{"compound": "HfV3O9", "space_group": "P21/c", "method": "r²SCAN+U", "conventional cell volume [Å³]": 711.9, "number of atoms in the cell": 52}
{"compound": "thallium copper tantalum sulfide (TlCu₂TaS₄)", "space_group": "No. 40", "method": "DFT-r2SCAN", "volume of the conventional unit cell [Å³]": 752.3, "number of atoms in the cell": 32}
{"compound": "Cs4SnWCl12", "space_group": "P4/mmm", "method": "PET-MAD-S 1.6 (machine-learned potential)", "volume of the unit cell [Å³]": 554.2, "number of atoms in the cell": 18}
{"compound": "Nb7Mn", "space_group": "I4/mmm", "method": "DFT-r2SCAN", "cell volume V [Å³]": 272.1, "number of atoms in the cell": 16}
{"compound": "CdInAlSe4", "space_group": "I-4", "method": "r²SCAN+rVV10", "volume of the unit cell (Z = 2) [Å³]": 382.8}
{"compound": "HfSi2GeO8", "space_group": "Cmm2", "method": "DFT-r2SCAN", "unit cell volume (Z = 2) [Å³]": 223.7}
{"compound": "ruthenium boride (Ru₂B₃)", "space_group": "No. 194", "method": "HISS", "unit cell volume [Å³]": 90.74, "number of atoms in the cell": 10, "volume per atom [Å³]": 9.074}
{"compound": "Ti4NiCu3Al4", "space_group": "Pm", "method": "PET-OMat-S (machine-learned potential)", "cell volume V [Å³]": 174.6, "number of formula units Z": 1}
{"compound": "Hf-Nb-Mo compound HfNbMo", "space_group": "No. 91", "method": "DFT-PBE", "unit cell volume [Å³]": 227.8, "number of formula units Z": 4, "volume per atom [Å³]": 18.98}
{"compound": "Tb2PtAl6Si4", "space_group": "R-3m", "method": "DFT-r2SCAN", "volume of the unit cell (hexagonal axes) [Å³]": 757.4, "number of formula units Z": 3}
{"compound": "magnesium nickel oxide (MgNi₂O₃)", "space_group": "No. 65", "method": "PET-OMat-S (machine-learned potential)", "volume of the unit cell [Å³]": 126.7, "number of formula units Z": 2}
{"compound": "Ba-Zn-Bi compound BaZn₂Bi₂", "space_group": "No. 62", "method": "r²SCAN+rVV10", "cell volume [Å³]": 582.0, "number of formula units Z": 4}